rubidium hexafluorozirconate (Rb2ZrF6) (P-3m1); PET-MAD-S 1.6 (machine-learned potential); conventional cell volume 154.8 Å³; number of formula units Z 1
Y2RhGa3 (Cm); r2SCAN; conventional cell volume 236.0 Å³; number of atoms in the cell 12
VFeSb (F-43m); PBEsol; conventional cell volume 187.4 Å³; number of formula units Z 4
stannous chloride (SnCl2) (P2_1/m); r2SCAN; conventional cell volume (Z = 2) 183.0 Å³; volume per atom 30.50 Å³
Sc3AlO (Pm-3m); LDA; conventional cell volume (5 atoms) 78.88 Å³
silver selenide (Ag2Se) (Fm-3m); PET-MAD-S 1.6 (machine-learned potential); conventional cell volume (12 atoms) 262.9 Å³
antifluorite magnesium stannide (Fm-3m); r2SCAN; conventional cell volume (Z = 4) 307.6 Å³
Y(O2)(OH)·3H2O (P21/m); r2SCAN+rVV10; conventional cell volume 249.5 Å³; number of formula units Z 2; volume per atom 8.910 Å³
HfZrS3Se (C2/m); rVV10; conventional cell volume 569.4 Å³; number of formula units Z 4
Cd2Zn3Se5 (I-4m2); SevenNet-0 (machine-learned potential); conventional cell volume 520.6 Å³; number of formula units Z 2
AgCdAsS4 (I-4); LDA; conventional cell volume (14 atoms) 322.7 Å³; volume per atom 23.05 Å³
Ca3Al2Si2 (Immm); CHGNet 0.3.0 (machine-learned potential); conventional cell volume 340.0 Å³; number of atoms in the cell 14
rubidium telluride (Rb2Te) (R-3); r2SCAN+rVV10; conventional cell volume (hexagonal axes, 54 atoms) 3225 Å³; volume per atom 59.73 Å³
Os2OCl8 (C2/m); r2SCAN+rVV10; conventional cell volume (Z = 2) 543.8 Å³; volume per atom 24.72 Å³
NiAg3 (Pm-3m); PBEsol; conventional cell volume (Z = 1) 60.13 Å³
BiSbS3 (C2/m); r2SCAN+rVV10; conventional cell volume 510.4 Å³; number of formula units Z 4; volume per atom 25.52 Å³
Pt2GeSi (Pmma); PBEsol; conventional cell volume 120.3 Å³; number of formula units Z 2
Mg3Sc4Al (P4/mmm); PBEsol; conventional cell volume 172.6 Å³; number of formula units Z 1; volume per atom 21.57 Å³
Ba3NiRu2Ir3Sb5As (P1); PBEsol; conventional cell volume 350.6 Å³; number of atoms in the cell 15
RuIrO4 (Cmmm); HSE06; conventional cell volume 123.8 Å³; number of atoms in the cell 12
Cs4GaVP4 (I222); LDA; conventional cell volume 615.4 Å³; number of atoms in the cell 20; volume per atom 30.77 Å³
delta′-niobium nitride (P6_3/mmc); r2SCAN; conventional cell volume 42.61 Å³; number of atoms in the cell 4
Ir2Sn3 (P-3m1); r2SCAN; conventional cell volume 99.50 Å³; number of atoms in the cell 5
TiTaMoAl9 (Fmm2); PBEsol; conventional cell volume 735.2 Å³; number of atoms in the cell 48; volume per atom 15.32 Å³